First-principles data

DFT-r2SCAN run on YPt2Ge (No. 62) finished: energy of formation = -1.10 eV per atom
PET-OMat-S (machine-learned potential) run on Ti6CrWFe4 (No. 139) finished: energy of formation = -0.25 eV per atom